{"formula": "Ni3GeTe2", "case": "sheet", "xc": "PBEsol+DMFT", "largest lasting moment of a d shell in the paramagnet [μB]": 0.084, "largest instantaneous moment of a d shell [μB]": 0.993, "mass enhancement of the quasiparticles": 1.241}
{"formula": "rhombohedral Mo3S3I", "sg": "R-3, No. 148", "case": "Se substitutional on I (SeI), 1-in-4 replacement", "xc": "PBEsol+DMFT", "largest lasting moment of a d shell in the paramagnet [μB]": 0.153, "largest instantaneous moment of a d shell [μB]": 1.741}
{"formula": "tetragonal zirconium niobium vanadium nitride (ZrNbV2N4)", "sg": "P4/mmm, No. 123", "xc": "PBEsol+DMFT", "largest lasting moment of a d shell in the paramagnet [μB]": 2.326, "largest instantaneous moment of a d shell [μB]": 2.631}
{"formula": "CaF2-type cobalt disilicide", "case": "Na substitutional on Si (NaSi), 1-in-16 replacement", "xc": "PBEsol+DMFT", "largest lasting moment of a d shell in the paramagnet [μB]": 0.071, "largest instantaneous moment of a d shell [μB]": 1.286}